First-principles data

Calculations on Al3HoC3 [P6_3/mmc, no. 194] with PBE yield a cell volume (14 atoms) of 176.0 Å³.